Simulation summary

formula & space group & system & method & remark & result \\
\hline
clinobarylite (BaBe$_2$Si$_2$O$_7$) & - & Ba-site vacancy & r²SCAN with HSE06 band edges & - & PL FWHM (300 K, electron capture, initial charge -1) 0.86 eV \\
lutetium niobium oxide LuNbO$_4$ & P2/c, #13 & Zr substitutional on Lu & r²SCAN with HSE06 band edges & further charges may be stable & full width at half maximum of the emission band at 300 K for hole capture at charge 0 0.61 eV \\
normal spinel Mg$_2$TiO$_4$ & Fd-3m, #227 & Mg-site vacancy & r²SCAN with HSE06 band edges & - & PL FWHM (300 K, electron capture, initial charge -1) 0.70 eV \\
barium yttrium aluminum selenide Ba$_2$YAlSe$_5$ & P-1, #2 & Ba-site vacancy, 2i Wyckoff site with reduced coordinates (0.13, 0.48, 0.29) & r²SCAN+rVV10 with HSE06 band edges & further charges may be stable & PL FWHM (300 K, electron capture, initial charge -1) 0.41 eV \\
β-Sr$_2$SiO$_4$ & - & C substitutional on O, Wyckoff position 4e at (0.35, 0.23, 0.82) & HSE06 hybrid DFT & further charges may be stable & full width at half maximum of the emission band at 300 K for hole capture at charge -1 0.69 eV \\
Ca$_2$Sb$_2$O$_7$ & Imma, #74 & O-site vacancy, 8h site at (0, 0.09, 0.27) & r²SCAN with HSE06 band edges & further charges may be stable & full width at half maximum of the emission band at 300 K for hole capture at charge 0 0.70 eV \\
BeSiP$_2$ & I-42d, #122 & Si on the P site & r²SCAN with HSE06 band edges & - & PL FWHM (300 K, electron capture, initial charge 0) 0.31 eV \\
Cs$_5$Nb$_2$S$_4$Cl$_9$ & Immm, #71 & Nb-site vacancy & r²SCAN+rVV10 with HSE06 band edges & further charges may be stable & full width at half maximum of the emission band at 300 K for hole capture at charge -2 0.49 eV \\
Hf2ON2 & P1 & Hf vacancy, site 1a at 0.3 0.04 0.75 & r²SCAN with HSE06 band edges & further charges may be stable & PL FWHM (300 K, electron capture, initial charge +2) 0.69 eV \\
Al2GeO4F2 & Pnma & Cl on O's site, site 4c at 0.03 0.25 0.28 & r²SCAN with HSE06 band edges & - & full width at half maximum of the emission band at 300 K for hole capture at charge 0 0.88 eV \\
wurtzite ZnO & P63mc & interstitial Mn & DD-RSH-CAM & - & PL FWHM (300 K, electron capture, initial charge +3) 0.85 eV \\
ferroelectric orthorhombic HfO$_2$ & - & Y substitutional on Hf & r²SCAN with HSE06 band edges & - & PL FWHM (300 K, electron capture, initial charge 0) 0.65 eV \\
Li2CN2 & I4/mmm & N vacancy & r²SCAN with HSE06 band edges & - & full width at half maximum of the emission band at 300 K for hole capture at charge 0 0.95 eV \\
Dy$_2$OS$_2$ & Pnma, #62 & O on the S site, 4c (0.4, 0.25, 0.01) & r²SCAN with HSE06 band edges & - & PL FWHM (300 K, electron capture, initial charge +1) 0.50 eV \\
Sc$_2$O$_2$S & P6$_3$/mmc, #194 & S-site vacancy & r²SCAN with HSE06 band edges & further charges may be stable & full width at half maximum of the emission band at 300 K for hole capture at charge +1 0.51 eV \\
BeZnGe$_2$As$_4$ & I-4, #82 & As-site vacancy & r²SCAN with HSE06 band edges & further charges may be stable & PL FWHM (300 K, electron capture, initial charge 0) 0.25 eV \\
SrSi7P10 & P1 & Sr vacancy & r²SCAN with HSE06 band edges & further charges may be stable & full width at half maximum of the emission band at 300 K for hole capture at charge -2 0.25 eV \\
Sr$_2$YSbO$_6$ & P2$_1$/c, #14 & Li substitutional on Sr & r²SCAN with HSE06 band edges & - & PL FWHM (300 K, electron capture, initial charge 0) 0.66 eV \\
Ta9VO25 & I-4 & Cl on O's site, site 8g at 0.06 0.43 0.49 & r²SCAN with HSE06 band edges & - & full width at half maximum of the emission band at 300 K for hole capture at charge 0 0.72 eV \\
Ba$_3$(PO$_4$)$_2$ & R-3m, #166 & La substitutional on Ba, position 3a, x/a = 0, y/b = 0, z/c = 0 & r²SCAN with HSE06 band edges & - & full width at half maximum of the emission band at 300 K for hole capture at charge -3 0.69 eV \\
Mg$_2$SnGeP$_4$ & I-4, #82 & Sb substitutional on Ge & r²SCAN with HSE06 band edges & - & full width at half maximum of the emission band at 300 K for hole capture at charge 0 0.28 eV \\
Ca4TiN4 & P-1 & Co on Ti's site & r²SCAN with HSE06 band edges & - & full width at half maximum of the emission band at 300 K for hole capture at charge -1 0.43 eV \\
Zn$_4$B$_6$O$_{13}$ & I-43m, #217 & Zn self-interstitial & r²SCAN with HSE06 band edges & further charges may be stable & full width at half maximum of the emission band at 300 K for hole capture at charge +1 0.69 eV \\
garnet-type Ca$_3$In$_2$Si$_3$O$_{12}$ & - & Co substitutional on In & r²SCAN with HSE06 band edges & further charges may be stable & full width at half maximum of the emission band at 300 K for hole capture at charge -1 0.64 eV \\